First-principles data

Compound & Space group & Functional & Acoustic-phonon contribution to the hole resistivity, to the nearest 5% [%] & Hole transport lifetime τ$_{tr}$ [fs] & μ$_p$ ∥ c (uniaxial crystal) [cm²/(V s)] & Hole mobility along the highest-mobility axis (full matrix elements) [cm²/(V s)] & p-type Seebeck coefficient magnitude predicted by that model for 10¹⁸ carriers/cm³ [μV K⁻¹] & Hole density-of-states effective mass (HSE06 bands) [m₀] \\
\hline
rhombohedral Sn$_2$O$_3$ & R-3 & PBEsol, with HSE06's band energies & 0.00 & 27 & 75 & 75 & 410 & 0.76 \\